Calculated properties

Formula, Symmetry, Method, Result
LiH2I, Cmcm, r2SCAN+rVV10, unit cell volume (Z = 4) 316.2 Å³; volume per atom 19.76 Å³
magnesite (magnesium carbonate), R-3c, r2SCAN, "unit cell volume (hexagonal axes, 30 atoms) 279.1 Å³"
K2BaMnV2O8, P-3m1, HSE06, unit cell volume 209.7 Å³; number of formula units Z 1; volume per atom 14.98 Å³
Ti2N (dititanium nitride), P-3m1, PBEsol, unit cell volume (Z = 1) 36.27 Å³; volume per atom 12.09 Å³